DFT results

crystal, space group, functional, remark, result
Pd₄Cu₃Pb, "I4/mmm, tetragonal", PET-MAD-S 1.6 (machine-learned potential), -, cell volume 235.8 Å³; number of formula units Z 2
Hf3SnO8, P-4m2, SevenNet-l3i5 (machine-learned potential), -, cell volume (Z = 1) 138.1 Å³
Y₂ScNiZn₂, "P2/m, monoclinic", hybrid DFT (HSE06), -, cell volume 122.6 Å³; number of atoms in the cell 6
tetragonal perovskite strontium stannate, -, PBEsol+D3(BJ), -, cell volume (Z = 4) 260.9 Å³
SO₃ (sulfur trioxide), "Cc, monoclinic", r²SCAN+rVV10, -, cell volume (Z = 4) 202.9 Å³
Ba3MgGe2, Ibam, r²SCAN+D3(BJ), -, cell volume (24 atoms) 825.1 Å³
Fe₄Co₅, "I4/mmm, tetragonal", DFT (PBEsol), -, cell volume 196.2 Å³; number of formula units Z 2; volume per atom 10.90 Å³
MgN₆ (magnesium azide), "Fddd, orthorhombic", DFT (PBEsol), doubtful: two programs disagree under PBEsol, cell volume 1026 Å³; number of atoms in the cell 56
Ga₂AlN₃, "C222₁, orthorhombic", DFT (LDA), -, cell volume (24 atoms) 260.7 Å³
GaS (gallium(II) sulfide), "Pnnm, orthorhombic", DFT (r2SCAN), -, cell volume 182.7 Å³; number of formula units Z 4
Cs₂RbCoF₆, "P1̄, triclinic", PBE+U, -, cell volume (10 atoms) 202.7 Å³
WReS₂Te₂, "Pm, monoclinic", DFT (LDA), -, cell volume (Z = 2) 258.4 Å³
MgCdZn₃O₅, "Cm, monoclinic", MACE-MPA-0 (machine-learned potential), -, cell volume (20 atoms) 263.3 Å³; volume per atom 13.16 Å³
LaAgSe₂, "P2₁2₁2₁, orthorhombic", DFT (PBEsol), -, cell volume (16 atoms) 422.4 Å³; volume per atom 26.40 Å³
ordered Pd₂Ge₀.₅Si₀.₅, "P6̄m2, hexagonal", DFT (PBE), -, cell volume 89.29 Å³; number of atoms in the cell 6